DFT results

At the r²SCAN+rVV10 level, KHgI3·H2O in #33 shows a ratio of bulk modulus to shear modulus of 2.42, a speed of sound (longitudinal) of 2.07 km s⁻¹, a shear sound velocity of 1.07 km s⁻¹, an average sound velocity of 1.19 km s⁻¹, a Θ_D of 117 K and a minimum phonon thermal conductivity of 0.25 W m⁻¹ K⁻¹. According to r²SCAN, neutral V_O in Ba2LaSbO6 in #12 (O-rich) has an energy of formation of 4.67 eV. At the M06-HF level, ScSCl in R3m shows a calculated minimum vertical band gap of 9.322 eV. At the r²SCAN level, Ag2CdGeS4 in #121 shows a volume per atom of 23.0 A^3/atom. At the r²SCAN+rVV10 level, C11H15ClN2O3S in #2 shows a hole mass 15° off the a-axis of 16 m₀. According to HSE06 + SOC, In2SeS in #156 has a Seebeck coefficient along a at zero doping and T = 600 K of -519 μV K⁻¹, a Seebeck coefficient along a at zero doping and T = 900 K of -370 μV K⁻¹, an intrinsic Seebeck coefficient along the c axis at 600 K of -298 μV K⁻¹ and an intrinsic Seebeck coefficient along the c axis at 900 K of -211 μV K⁻¹. At the r²SCAN level, Al2SnO(BO3)2 in #155 (remark: signs depend on the cell's orientation) shows a NLO coefficient d11 of -3.08 pm/V. At the r²SCAN level, SrCa14Y in #38 shows a ⟨q_Bader⟩(Sr) of 0.81 e and a ⟨q_Bader⟩(Y) of -3.65 e.